DFT results

Hf2Mo3Si4 (P21/c) was studied in DFT-r2SCAN, where its energy above the convex hull equals 14 meV per atom, its energy of cohesion equals 6.03 eV/atom, its electronic DOS g(E_F) equals 0.58 per eV per atom, its bare Sommerfeld coefficient equals 12.33 mJ/(mol K²), its ρ_calc equals 9.08 g cm⁻³ and its formation energy per atom including spin-orbit coupling equals -0.669 eV/atom.

Within DFT-r2SCAN, Sc₂NbRh₅B₂ (P4/mbm, tetragonal) is found to have an energy above the convex hull of 39 meV per atom, an energy of cohesion of 6.22 eV/atom, an electronic DOS g(E_F) of 0.35 per eV per atom, a bare Sommerfeld coefficient of 8.2 mJ/(mol K²) and a ρ_calc of 8.70 g cm⁻³.

CaAgO₂ (C2/m, monoclinic) was studied in DFT-r2SCAN, where its energy above the convex hull equals 0.0 meV per atom, its energy of cohesion equals 4.39 eV/atom, its electronic DOS g(E_F) equals 0.02 per eV per atom, its bare Sommerfeld coefficient equals 0.24 mJ/(mol K²) and its ρ_calc equals 5.59 g cm⁻³.

Within DFT-r2SCAN, GdRh₃C (Pm3̄m, cubic) is found to have an energy above the convex hull of 7 meV per atom, an energy of cohesion of 6.09 eV/atom, an electronic DOS g(E_F) of 0.11 per eV per atom, a bare Sommerfeld coefficient of 1.25 mJ/(mol K²) and a ρ_calc of 10.98 g cm⁻³.

Within r2SCAN+U, Ni₂PaRuO₈ (Cmmm, orthorhombic) is found to have an energy above the convex hull of 82 meV per atom, an electronic DOS g(E_F) of 0.18 per eV per atom, a bare Sommerfeld coefficient of 5.0 mJ/(mol K²), a ρ_calc of 7.02 g cm⁻³ and a formation energy per atom including spin-orbit coupling of -1.850 eV/atom.

Within DFT-r2SCAN, Sr₃CaAu (Cm, monoclinic) is found to have an energy above the convex hull of 16 meV per atom, an energy of cohesion of 2.54 eV/atom, an electronic DOS g(E_F) of 0.88 per eV per atom, a bare Sommerfeld coefficient of 10.35 mJ/(mol K²), a ρ_calc of 3.89 g cm⁻³ and a formation energy per atom including spin-orbit coupling of -0.364 eV/atom.

Mn3CoB4 (Pm) was studied in DFT-r2SCAN, where its energy above the convex hull equals 38 meV per atom, its energy of cohesion equals 5.28 eV/atom, its electronic DOS g(E_F) equals 0.32 per eV per atom, its bare Sommerfeld coefficient equals 5.92 mJ/(mol K²) and its ρ_calc equals 6.79 g cm⁻³.

TaV₅Ir₂ (P4̄m2, tetragonal) was studied in DFT-r2SCAN, where its energy above the convex hull equals 31 meV per atom, its energy of cohesion equals 6.22 eV/atom, its electronic DOS g(E_F) equals 0.47 per eV per atom, its bare Sommerfeld coefficient equals 8.88 mJ/(mol K²), its ρ_calc equals 12.08 g cm⁻³ and its formation energy per atom including spin-orbit coupling equals -0.541 eV/atom.

Mg₂GaAl₉ (P4/mmm, tetragonal) was studied in DFT-r2SCAN, where its energy above the convex hull equals 68 meV per atom, its energy of cohesion equals 3.19 eV/atom, its electronic DOS g(E_F) equals 0.36 per eV per atom, its bare Sommerfeld coefficient equals 10.1 mJ/(mol K²) and its ρ_calc equals 2.95 g cm⁻³.

Within DFT-r2SCAN, NbCrRu (Amm2, orthorhombic) is found to have an energy above the convex hull of 168 meV per atom, an energy of cohesion of 5.44 eV/atom, an electronic DOS g(E_F) of 0.91 per eV per atom, a bare Sommerfeld coefficient of 6.45 mJ/(mol K²) and a ρ_calc of 9.22 g cm⁻³.

Within DFT-r2SCAN, ThAu2Al2 (P4/nmm) is found to have an energy above the convex hull of 0.0 meV per atom, an energy of cohesion of 4.77 eV/atom, an electronic DOS g(E_F) of 0.36 per eV per atom, a bare Sommerfeld coefficient of 4.30 mJ/(mol K²), a ρ_calc of 11.22 g cm⁻³ and a formation energy per atom including spin-orbit coupling of -0.813 eV/atom.

Within DFT-r2SCAN, Zr5Ti (P-62m) is found to have an energy above the convex hull of 37 meV per atom, an energy of cohesion of 5.49 eV/atom, an electronic DOS g(E_F) of 0.61 per eV per atom, a bare Sommerfeld coefficient of 8.58 mJ/(mol K²) and a ρ_calc of 6.21 g cm⁻³.

Within DFT-r2SCAN, V₂Fe₃Ru₃ (R3m, rhombohedral) is found to have an energy above the convex hull of 15 meV per atom, an energy of cohesion of 5.46 eV/atom, an electronic DOS g(E_F) of 0.22 per eV per atom, a bare Sommerfeld coefficient of 4.16 mJ/(mol K²) and a ρ_calc of 9.17 g cm⁻³.

Within DFT-r2SCAN, MgTiRuRh (F4̄3m, cubic) is found to have an energy above the convex hull of 85 meV per atom, an energy of cohesion of 5.13 eV/atom, an electronic DOS g(E_F) of 0.61 per eV per atom, a bare Sommerfeld coefficient of 5.76 mJ/(mol K²) and a ρ_calc of 7.92 g cm⁻³.

TiTaNi₄ (P4/mmm, tetragonal) was studied in DFT-r2SCAN, where its energy above the convex hull equals 56 meV per atom, its energy of cohesion equals 5.56 eV/atom, its electronic DOS g(E_F) equals 0.41 per eV per atom, its bare Sommerfeld coefficient equals 5.82 mJ/(mol K²), its ρ_calc equals 10.2 g cm⁻³ and its formation energy per atom including spin-orbit coupling equals -0.355 eV/atom.

Within DFT-r2SCAN, Sc2Zr3Zn2 (R3m) is found to have an energy above the convex hull of 62 meV per atom, an energy of cohesion of 4.18 eV/atom, an electronic DOS g(E_F) of 0.30 per eV per atom, a bare Sommerfeld coefficient of 4.97 mJ/(mol K²) and a ρ_calc of 5.66 g cm⁻³.

Within DFT-r2SCAN, Rh₇In (Fm3̄m, cubic) is found to have an energy above the convex hull of 30 meV per atom, an energy of cohesion of 5.16 eV/atom, an electronic DOS g(E_F) of 0.92 per eV per atom, a bare Sommerfeld coefficient of 17.44 mJ/(mol K²) and a ρ_calc of 12.08 g cm⁻³.

Within DFT-r2SCAN, TiV₂Ni₉ (P4/mmm, tetragonal) is found to have an energy above the convex hull of 55 meV per atom, an energy of cohesion of 4.91 eV/atom, an electronic DOS g(E_F) of 0.77 per eV per atom, a bare Sommerfeld coefficient of 21.7 mJ/(mol K²) and a ρ_calc of 8.42 g cm⁻³.

Within DFT-r2SCAN, Sr₂PtP₃ (Fmmm, orthorhombic) is found to have an energy above the convex hull of 114 meV per atom, an energy of cohesion of 4.26 eV/atom, an electronic DOS g(E_F) of 0.33 per eV per atom, a bare Sommerfeld coefficient of 4.74 mJ/(mol K²), a ρ_calc of 5.73 g cm⁻³ and a formation energy per atom including spin-orbit coupling of -1.016 eV/atom.

V₃WMn₄ (Pmmm, orthorhombic) was studied in DFT-r2SCAN, where its energy above the convex hull equals 83 meV per atom, its energy of cohesion equals 4.45 eV/atom, its electronic DOS g(E_F) equals 0.68 per eV per atom, its bare Sommerfeld coefficient equals 12.88 mJ/(mol K²), its ρ_calc equals 8.57 g cm⁻³ and its formation energy per atom including spin-orbit coupling equals -0.089 eV/atom.

HfPd₂Zn (I4/mmm, tetragonal) was studied in DFT-r2SCAN, where its energy above the convex hull equals 0.0 meV per atom, its energy of cohesion equals 4.71 eV/atom, its electronic DOS g(E_F) equals 0.27 per eV per atom, its bare Sommerfeld coefficient equals 2.56 mJ/(mol K²), its ρ_calc equals 12.03 g cm⁻³ and its formation energy per atom including spin-orbit coupling equals -0.700 eV/atom.

Within DFT-r2SCAN, Pd₇Se₄ (P2₁2₁2, orthorhombic) is found to have an energy above the convex hull of 0.0 meV per atom, an energy of cohesion of 3.83 eV/atom, an electronic DOS g(E_F) of 0.44 per eV per atom, a bare Sommerfeld coefficient of 11.4 mJ/(mol K²) and a ρ_calc of 9.12 g cm⁻³. Experiment gives it a density of 9.39 g/cm³ (annealed at 405 C).

Within DFT-r2SCAN, Y₃Cu₂Ge₃ (Cmcm, orthorhombic) is found to have an energy above the convex hull of 52 meV per atom, an energy of cohesion of 4.74 eV/atom, an electronic DOS g(E_F) of 0.36 per eV per atom, a bare Sommerfeld coefficient of 6.72 mJ/(mol K²) and a ρ_calc of 6.49 g cm⁻³.

Ti₈MnSn₂ (Immm, orthorhombic) was studied in DFT-r2SCAN, where its energy above the convex hull equals 48 meV per atom, its energy of cohesion equals 4.52 eV/atom, its electronic DOS g(E_F) equals 0.59 per eV per atom, its bare Sommerfeld coefficient equals 15.4 mJ/(mol K²), its ρ_calc equals 5.84 g cm⁻³ and its formation energy per atom including spin-orbit coupling equals -0.224 eV/atom.